compound	symmetry	functional	net moment [μB/formula unit]
Ti6ReOs4Bi	P4/mmm	r²SCAN	0.00